DFT results

formula	symmetry	theory	result
LiPa₂O₅	C2/c	r2SCAN	spontaneous magnetization 0.12 T; P(EF) 100 %
CuV6O15	P1	r2SCAN+U	spontaneous magnetization 0.044 T
CrPaF₆	I4/mmm	r2SCAN+U	spontaneous magnetization 0.37 T
RhPd₉Cu₂	P4/mmm	r2SCAN	spontaneous magnetization 0.26 T; P(EF) -35 %